Simulation summary

We ran r2SCAN with spin-orbit coupling on Na2SrPb [P63/mmc] and found that its E_inv (r2SCAN, negative for inverted bands) is -1.05 eV.